## orthorhombic NbCo [Pnma]
MACE-MPA-0 (machine-learned potential) results
unit cell volume: 115.9 Å³
number of atoms in the cell: 8

## tetragonal KAu2P2 [I4/mmm]
GGA-PBEsol results
unit cell volume (Z = 2): 192.4 Å³
volume per atom: 19.24 Å³

## TiCuAl3 [P3m1]
GGA-PBEsol results
unit cell volume: 81.23 Å³
number of formula units Z: 1
volume per atom: 16.25 Å³

## triclinic Sn4Ge4SeSTe6 [P-1]
PET-MAD-S 1.6 (machine-learned potential) results
volume of the conventional unit cell (16 atoms): 451.8 Å³
volume per atom: 28.24 Å³

## triclinic AuSbS2 [P-1]
GGA-PBEsol results
volume of the unit cell (Z = 2): 202.2 Å³

## monoclinic MgCrP2O7 [C2]
HSE results
unit-cell volume (22 atoms): 243.5 Å³
volume per atom: 11.07 Å³

## trigonal MgZnS2 [P3m1]
PBEsol+D3(BJ) results
volume of the conventional unit cell: 81.16 Å³
number of atoms in the cell: 4
volume per atom: 20.29 Å³

## Fe4GeSe6 [P-4m2]
r²SCAN results
unit cell volume (11 atoms): 259.1 Å³

## trigonal SiPI [P3m1]
rev-vdW-DF2 results
unit cell volume: 71.99 Å³
number of formula units Z: 1

## tetragonal NaCl2F [P4/mmm]
r²SCAN results
unit cell volume: 81.02 Å³
number of atoms in the cell: 4

## VReO6 [R3]
r2SCAN+rVV10 results
volume of the conventional unit cell (hexagonal axes): 281.5 Å³
number of atoms in the cell: 24
volume per atom: 11.73 Å³

## orthorhombic TiRuCN [Pmm2]
r²SCAN results
unit cell volume: 39.23 Å³
number of atoms in the cell: 4

## cubic TaPt3 [Pm-3m]
HSE results
unit cell volume: 62.15 Å³
number of atoms in the cell: 4

## hexagonal trinickel nitride (Ni3N) [P6322]
MACE-MPA-0 (machine-learned potential) results
unit cell volume: 76.70 Å³
number of atoms in the cell: 8

## K2SrCd2S4 [C2/m]
r2SCAN+SOC results
cell volume V (18 atoms): 497.8 Å³

## orthorhombic Ag5SbS4 [Cmc21]
HSE results
conventional cell volume: 880.0 Å³
number of atoms in the cell: 40

## tetragonal LaRuFeP2 [I-4m2]
GGA-PBEsol results
cell volume (Z = 2): 162.5 Å³
volume per atom: 16.25 Å³

## AgHgAsS3 [Cc]
SevenNet-0 (machine-learned potential) results
unit-cell volume: 575.8 Å³
number of formula units Z: 4

## Ta2BC [Cmcm]
r²SCAN results
conventional cell volume: 181.3 Å³
number of formula units Z: 4
volume per atom: 11.33 Å³

## clausthalite (lead monoselenide)
vdW-DF2 results
volume of the unit cell: 263.3 Å³
number of formula units Z: 4

## K2Li2HfSe4 [C2/m]
WC results
unit cell volume (Z = 2): 426.7 Å³

## tetragonal CuZr2As3 [P-4m2]
WC results
volume of the conventional unit cell: 107.8 Å³
number of formula units Z: 1
volume per atom: 17.97 Å³

## orthorhombic Ti2TaVSi4 [Pmm2]
PET-OMat-S (machine-learned potential) results
cell volume V (Z = 1): 118.1 Å³

## rhombohedral In2Al3NP4 [R3m]
GGA-PBEsol results
unit cell volume (hexagonal axes, 30 atoms): 605.6 Å³

## Pb2Hg2Zn3Te7 [R3m]
GGA-PBEsol results
cell volume (hexagonal axes, Z = 3): 1441 Å³

## trigonal EuSnN2 [P3m1]
GGA-PBE results
unit cell volume: 73.51 Å³
number of atoms in the cell: 4

## rhombohedral Na2TaNbSe6 [R3]
GGA-PBE results
volume of the conventional unit cell (hexagonal axes): 756.2 Å³
number of formula units Z: 3

## tetragonal BaSrLaCa3 [I4/mmm]
r²SCAN results
conventional cell volume (Z = 4): 1139 Å³
volume per atom: 47.46 Å³

## In2HfBr6 [C2/m]
r²SCAN results
unit cell volume (Z = 2): 596.1 Å³
volume per atom: 33.12 Å³

## tetragonal SbGa2AlN4 [P-42m]
PBE+rVV10L results
volume of the conventional unit cell (Z = 1): 104.7 Å³

## trigonal KScTe2 [P-3m1]
r²SCAN results
unit-cell volume: 131.8 Å³
number of formula units Z: 1

## TiAl [Fd-3m]
SevenNet-0 (machine-learned potential) results
cell volume V (16 atoms): 273.7 Å³